Crystal & Space group & Case & Functional & Remark & Result & measured \\
\hline
SiS2-type beryllium bromide & - & - & vdW-DF2 & - & formation energy -1.1 eV/atom & formation enthalpy = -353.5 kJ/mol, or -1.221 eV/atom (298.15 K) \\
cesium cadmium rhodium fluoride (CsCdRhF$_6$) & #74 & - & r2SCAN & - & Rh-site V$_{zz}$ 7.03 ×10²¹ V/m²; asymmetry parameter η of the Rh EFG tensor 0.16 & - \\
yttrium palladium sulfide (Y$_2$PdS) & #63 & - & r2SCAN & - & B$_0$ 92 GPa & - \\
intermetallic Ti$_2$Mn$_3$Al & #194 & - & r2SCAN & - & number of electrons in occupied 3d states per Ti atom 2.9; titanium 3d band centre (filled states only, Fermi level at zero) -1.30 eV; number of electrons in occupied 3d states per Mn atom 5.7; manganese 3d band centre (filled states only, Fermi level at zero) -2.68 eV; number of electrons in occupied 3p states per Al atom 2.8; aluminum 3p band centre (filled states only, Fermi level at zero) -2.91 eV & - \\
YNi$_2$SbO$_6$ & #146 & Mössbauer hyperfine parameters of 121Sb & r2SCAN & - & δ(Sb) relative to InSb 7.39 mm/s; quadrupolar coupling constant at the Sb nucleus -0.63 mm/s; Sb-site V$_{zz}$ 1.45 ×10²¹ V/m²; asymmetry parameter η of the Sb EFG tensor 0.00 & - \\
Rb$_3$NbSeTe$_3$ & #160 & (0001) biaxial strain, ε = +2.4% & LDA & - & calculated smallest direct gap 1.154 eV & - \\
Ti6NiAl & Pm-3 & +1% biaxial strain in the (001) plane, other dimensions held & HSE06 & - & electronic density of states near the Fermi level (within about 0.2 eV) 0.760 states/eV per atom; total energy per atom referenced to zero strain 2.821 meV per atom; average in-plane stress (σ$_{xx}$ + σ$_{yy}$)/2 (tensile > 0) 2.832 GPa & - \\
Ce(CN$_2$)F & #63 & - & HSE06 & - & calculated VBM–CBM gap 3.5 eV & - \\
MgBe$_3$Po$_4$ & #215 & - & BEEF-vdW & - & formation energy -0.1 eV/atom & - \\
bismuth copper ruthenium oxide (BiCu$_2$RuO$_6$) & #15 & - & r2SCAN & - & magnetic polarization J 0.092 T; DOS spin polarization at E$_F$ 100 % & - \\
calcium arsenide & #164 & - & r²SCAN+rVV10 & - & C$_{11}$ 79.9 GPa; C$_{12}$ 37.2 GPa; C$_{13}$ 34.8 GPa; C$_{33}$ 34.4 GPa; C$_{44}$ 36.0 GPa; C$_{14}$ -9.5 GPa & - \\
nickel zinc germanide (Ni$_7$Zn$_6$Ge$_2$) & #227 & - & r2SCAN & - & V/N 12 Å3/atom & - \\
SrY3Fe4O12 & Pm & - & r²SCAN+U & - & formation energy -2.7 eV/atom & - \\
Mn$_4$OF$_6$ & #137 & - & r²SCAN+U and HSE06 & - & static dielectric constant ε$_0$ 12 & - \\
ordered SrW$_{0.5}$Mo$_{0.5}$O$_3$ & #14 & - & HSE06 & - & largest absolute integrated magnetization in any Mo atomic sphere 1.54 μB; largest absolute integrated magnetization in any W atomic sphere 0.40 μB & - \\
Ca2ZnSb2 & Cmc21 & - & r²SCAN+rVV10 & - & shortest Zn–Sb bond length 2.70 angstrom; shortest Ca–Sb bond length 3.10 angstrom & - \\
KUI$_2$Br$_8$ & #2 & - & r²SCAN+rVV10 & - & electron effective mass parallel to the layers 3.1 m_e; density of states effective mass for electrons 5.1 m_e; 300 K effective density of conduction-band states N$_C$ 2.9e+20 per cm³; ΔE to next CB (same spin) 0.04 eV; absolute energy difference between the majority- and minority-spin conduction band edges 0.35 eV; m$_h$* 9.5 m_e & - \\
barium antimonide (BaSb$_2$) & #11 & - & r²SCAN+rVV10 & - & λ$_{dip}$ (reflectance) 650 nm; reflectivity at the dip 40 % & - \\
calcium copper silicide (Ca$_2$Cu$_3$Si) & #166 & - & r2SCAN & - & volume-normalised absorption cross-section of a small spherical particle in water over 400–700 nm 30 μm²/μm³; volume-normalised absorption cross-section of a small spherical particle in water over 700–1350 nm 4.3 μm²/μm³ & - \\
MgTlBiCl6 & P312 & - & PBEsol & - & lowest optical phonon frequency at Γ (imaginary shown as negative) 27.75 cm^-1; ε$_∞$ (isotropic average) 3.575; direction-averaged n(0) 1.891; optical anisotropy Δn (n$_e$ − n$_o$) -0.070 & - \\
intermetallic MoFe$_4$Cu & #216 & - & r2SCAN & - & magnetic polarization J 1.14 T; DOS spin polarization at E$_F$ 47 % & - \\
BaAgAuGeS$_4$ & #5 & - & r²SCAN+rVV10 & - & density of states effective mass for electrons 0.66 m_e; 300 K effective density of conduction-band states N$_C$ 1.3e+19 per cm³; energy separation to the next conduction band 1.41 eV; m$_h$* 0.45 m_e; valence-band density-of-states effective mass 0.46 m_e; N$_V$ (300 K) 7.8e+18 per cm³ & - \\
ZnBe2Se3 & Cc & - & r2SCAN & - & shear modulus 46 GPa; elastic modulus (E) 114 GPa & - \\
HfZrO4 & P21 & H on O's site, site 2a at 0.43 0.14 0.37 & DD-RSH-CAM & further charges may be stable & ZPL (h⁺ capture at q = 0) 5.62 eV; structural relaxation energy after a defect of charge 0 captures a hole 1.02 eV; average phonon energy for hole capture in charge state 0 67 meV; Huang–Rhys factor S (lower bound, hole capture, q = 0) 15.3; classical nonradiative hole-trapping barrier (defect charge 0 before capture) 5.17 eV; peak emission energy E$_{em}$ for hole capture at charge 0 (if radiative) 4.60 eV & - \\